With DFT (r2SCAN), we obtain for Y2MgZrO6 (P21/c) an electronic permittivity of 4.09, an ionic permittivity of 18.7, a refractive index of 2.02, a birefringence of 0.059, a reflectance below the gap of 0.115 and an electronic polarisability of 14.8 Å³ per formula unit.
With r2SCAN and HSE06, we obtain for scheelite GdVO4 an electronic permittivity of 4.40, an ionic permittivity of 11.4, a refractive index of 2.10, a birefringence of 0.080, a reflectance below the gap of 0.126 and an electronic polarisability of 9.27 Å³ per formula unit.
Calculations on monoclinic Ca2 Co1 O6 Zr1 (P21/c) with r2SCAN+U and PBEsol+U yield an electronic permittivity of 7.63, an ionic permittivity of 17.5, a refractive index of 2.76, a birefringence of 0.076, a reflectance below the gap of 0.219 and an electronic polarisability of 18.8 Å³ per formula unit.
With DFT (r2SCAN), we obtain for Sr3LaTa3O12 (R3m) (remark: has imaginary modes) an electronic permittivity of 4.55, a refractive index of 2.13, a birefringence of 0.060, a reflectance below the gap of 0.131, an electronic polarisability of 32.3 Å³ per formula unit and a highest polar longitudinal frequency of 895 cm-1.
With DFT (r2SCAN), we obtain for rhombohedral Bi1 Mg2 O6 Rh1 (R3) an electronic permittivity of 11.9, an ionic permittivity of 6.03, a refractive index of 3.45, a birefringence of 0.148, a reflectance below the gap of 0.303 and an electronic polarisability of 21.1 Å³ per formula unit.
Calculations on suzukiite (BaVSi2O7) with r2SCAN+U and HSE06 yield an electronic permittivity of 2.97, an ionic permittivity of 4.35, a refractive index of 1.72, a birefringence of 0.015, a reflectance below the gap of 0.071 and an electronic polarisability of 13.8 Å³ per formula unit. In the lab, BaVSi2O7 (suzukiite) shows a refractive index of 1.739 (at 589 nm, single value).
Calculations on monoclinic C2 Ho1 K1 O6 (C2/c) with hybrid DFT (HSE06) yield an electronic permittivity of 2.60, a refractive index of 1.61, a birefringence of 0.118, a reflectance below the gap of 0.055 and an electronic polarisability of 10.7 Å³ per formula unit.
Calculations on triclinic Mg1 O8 Ti4 (P1) with r2SCAN+U and HSE06 yield an electronic permittivity of 5.28, an ionic permittivity of 15.8, a refractive index of 2.30, a birefringence of 0.242, a reflectance below the gap of 0.155 and an electronic polarisability of 22.0 Å³ per formula unit.